First-principles data

We ran r2SCAN and HSE06 on Ag5B2F12 (P-1) and found that its electronic contribution to the dielectric constant is 2.72, its ionic permittivity is 3.93, its RI is 1.65, its n_max − n_min is 0.142, its reflectance in the transparent region below the gap is 0.060 and its electronic polarisability is 21.7 Å³ per formula unit.